Calculated properties

Task: estimate the vdW-DF3-opt2 result for strontium scandium tin oxide (Sr2Sc2Sn2O) (#139).
Answer: volume of the conventional unit cell 345.4 Å³, number of atoms in the cell 14 and volume per atom 24.67 Å³

Q: What does AM05 give for TaW2 (Fd-3m)?
A: The unit cell volume (Z = 8) is 407.2 Å³.

Q: What does PBEsol give for magnesium platinum carbide (Mg2Pt6C) (#225)?
A: The unit-cell volume is 517.1 Å³, the number of formula units Z is 4 and the volume per atom is 14.36 Å³.

Q: What does r2SCAN+D3(BJ) give for RbMg4P2Sb (P4/mmm)?
A: The unit cell volume is 208.9 Å³ and the number of atoms in the cell is 8.

Task: estimate the r2SCAN+rVV10 result for KRe4O8F13 (#5).
Answer: cell volume V 707.2 Å³ and number of formula units Z 2

Task: estimate the r2SCAN+rVV10 result for cesium lithium indium phosphide (Cs2LiInP2) (#72).
Answer: conventional cell volume 689.0 Å³, number of atoms in the cell 24 and volume per atom 28.71 Å³

Q: What does r²SCAN give for GaAlPSb (#119)?
A: The cell volume V is 783.8 Å³ and the number of formula units Z is 8.

Task: estimate the HSE06 result for In2Si2O5 (Pbcn).
Answer: unit-cell volume 632.2 Å³ and number of atoms in the cell 36

Q: What does PET-OMat-S (machine-learned potential) give for Ti3Ni3SiGe2 (#189)?
A: The cell volume V is 123.0 Å³ and the number of atoms in the cell is 9.

Q: What does EAM (force field) give for β-PtAl?
A: The conventional cell volume (Z = 1) is 30.84 Å³.

Task: estimate the r2SCAN+rVV10 result for silver mercury tin sulfide (Ag2HgSnS4) (#10).
Answer: unit cell volume 157.8 Å³ and number of formula units Z 1

Task: estimate the r2SCAN+D3(BJ) result for WTiS2Se2 (#156).
Answer: conventional cell volume (6 atoms) 118.8 Å³ and volume per atom 19.80 Å³

Q: What does r²SCAN give for ZnAlAsSe (#25)?
A: The unit cell volume (4 atoms) is 91.32 Å³.

Q: What does HSE06 give for TaRh2 (Cmmm)?
A: The unit-cell volume (12 atoms) is 176.9 Å³ and the volume per atom is 14.74 Å³.

Q: What does PBEsol give for sodium nickel oxide (Na2NiO2) (#164)?
A: The conventional cell volume (Z = 1) is 67.95 Å³.

Q: What does LDA give for C54 TiSi2 (Fddd)?
A: The volume of the unit cell (24 atoms) is 324.8 Å³.